Computed values

At the r2SCAN meta-GGA level, La3Cu2Sn4 (C2/m, #12) shows a cell volume per atom of 26.7 Å3/atom.
According to r2SCAN meta-GGA, Dy2Pd2Cd (P4/mbm, #127) has a cell volume per atom of 21.6 Å3/atom.
According to r2SCAN meta-GGA, V12Fe3Ni (Pmmm, #47) has a cell volume per atom of 12.5 Å3/atom.
At the MACE-MPA-0 (machine-learned potential) level, Ag2UO4 (Cmmm, #65) shows a cell volume per atom of 17.6 Å3/atom.
According to r2SCAN+U+rVV10, Rb2KMnCl6 (P2_1/c, #14) has a cell volume per atom of 29.0 Å3/atom.
At the HSE06 hybrid DFT level, V5Pt (C2/m) shows a cell volume per atom of 13.2 Å3/atom.
At the r2SCAN+rVV10 level, MgBeTe2 (I-42d, #122) shows a cell volume per atom of 27.4 Å3/atom.
At the HSEsol level, CuMgBeAlS4 (Pc, #7) shows a cell volume per atom of 18.0 Å3/atom.